| compound | symmetry | system | functional | remark | result |
|---|---|---|---|---|---|
| Ga3Au7Ag | C2/m, monoclinic | - | DFT-r2SCAN | - | unscreened Drude plasma energy 5.85 eV; minimum Drude plasma frequency over polarization directions 5.54 eV; lowest volume plasmon energy E_p 10.58 eV; localized surface plasmon resonance quality factor −ε_1/ε_2 at 633 nm 1.2; solar absorptance of an opaque sample 24 %; visible light transmission (VLT) through a 10 nm film 25 % |
| SnAu2K2S4 | P-1, triclinic | CB electrons | r2SCAN + SOC | - | max. power factor/τ (Seebeck magnitude ≥ 100 μV/K, T = 300 K) 2.8 ×10¹⁰ W/(m K² s); max. power factor/τ (Seebeck magnitude ≥ 100 μV/K, T = 600 K) 7.3 ×10¹⁰ W/(m K² s) |
| InSiTe | R-3m, rhombohedral | CB electrons | r2SCAN + SOC | The undoped crystal's own electrons and holes change the coefficient by 10 μV/K or more up to 10¹⁸ per cm³ at 600 K and up to 10¹⁹ at 900 K, and the second set's often at heavier doping and lower temperature too. Those values hang on the gap, and on giving electrons and holes the same relaxation time. r2SCAN usually makes a gap too narrow. HSE06 gives these bands a gap of 0.78 eV | peak thermoelectric power factor per relaxation time at room temperature 18 ×10¹⁰ W/(m K² s); peak thermoelectric power factor per relaxation time at 600 K 46 ×10¹⁰ W/(m K² s); peak thermoelectric power factor per relaxation time at 900 K 76 ×10¹⁰ W/(m K² s) |
| YAgSn | P63mc | (10-10) surface, ending in half a plane of Y over AgSn | DFT-r2SCAN | - | WF 2.6 eV |